Co3CuIn4 (P3m1); DFT-LDA (remark: another spin order may be lower); magnetic moment per formula unit 4.56 μB
MnCoZn$_{2}$ (No. 47); DFT (PBEsol) (remark: another spin order may be lower); magnetic moment 4.20 μB per formula unit
NaMo$_{3}$Re$_{3}$Te$_{6}$Se$_{2}$ (No. 146); r²SCAN+rVV10; total magnetic moment 0.00 μB/formula unit
RhNi3Ag2 (P1); HSE12s (remark: doubtful: the cells may differ in a second way, such as a distortion that only some of them made, so their differences needn't come from the stated change; another spin order may be lower); net moment per formula unit 3.84 μB
PdTeCl$_{2}$ (No. 2); r²SCAN+rVV10; total magnetic moment 0.00 μB per formula unit
hexagonal perovskite RbNiCl$_{3}$; HSE06 hybrid DFT (remark: other calculations of this phase find no net moment); total spin moment per formula unit 2.0 μB
Co$_{3}$Ni (No. 187); WC; magnetic moment 5.41 μB per formula unit
NaPt$_{2}$Zn$_{3}$ (No. 191); r2SCAN meta-GGA; magnetic moment 0.00 μB per formula unit
K$_{2}$CdPu$_{3}$O$_{12}$ (No. 2); r²SCAN+U; total spin moment per formula unit 2.00 μB
CoPd$_{5}$ (No. 12); DFT-LDA; net moment per formula unit 3.55 μB
Li2Pd5Te (I4/mmm); r2SCAN meta-GGA; magnetic moment 0.00 μB per formula unit
PdFeCu$_{3}$Ni$_{2}$ (No. 1); HISS (remark: another spin order may be lower); net moment 5.35 μB per formula unit
Ta$_{2}$NbVS$_{8}$ (No. 25); HISS (remark: doubtful); net magnetic moment per formula unit 0.07 μB
In3SeS4 (Cm); r2SCAN meta-GGA; total magnetic moment 0.00 μB per formula unit
Rh$_{5}$As$_{2}$ (No. 129); r²SCAN+rVV10 (remark: the magnetic order is undecided); magnetic moment per formula unit 0.00 μB
HgIn2Se2 (R-3m); r²SCAN+rVV10; magnetic moment per formula unit 0.00 μB
NaPt$_{2}$Cd$_{3}$ (No. 191); r2SCAN meta-GGA; magnetic moment 0.00 μB/formula unit
DyPtBi (No. 216); DFT (PBEsol) (remark: other calculations of this phase find no net moment); magnetic moment 4.85 μB/formula unit
CaCo$_{2}$O$_{4}$ (No. 88); r²SCAN+U; net magnetic moment 0.00 μB/formula unit
Ba$_{16}$Mn$_{7}$GeO$_{32}$ (No. 12); r²SCAN+U (remark: the magnetic order is undecided); net moment 3.00 μB per formula unit
Hf$_{12}$ZrN$_{7}$ (No. 148); r2SCAN meta-GGA; total magnetic moment 0.00 μB per formula unit
Sr$_{2}$Ca$_{4}$OF$_{10}$ (No. 166); r2SCAN meta-GGA; total spin moment 0.00 μB per formula unit
D03 Fe$_{3}$Ni; DFT (PBEsol); total magnetic moment per formula unit 8.45 μB
LiY$_{3}$Br$_{4}$ (No. 11); r²SCAN+D4; total spin moment 0.00 μB/formula unit